Computed values

Compound; Symmetry; System; Method; Fröhlich scattering rate for holes in the pristine material at 900 K [per ps]; AMSET-predicted Seebeck coefficient α at nh = 10¹⁹ cm⁻³ and T = 900 K [μV K⁻¹]
BiSiTe3; R-3; temperature: 900, bands: hse06, carriers: holes, doping: 19; AMSET without the carriers' screening of phonons (r2SCAN's bands fitted to HSE06's, with spin-orbit coupling); 179.8; 301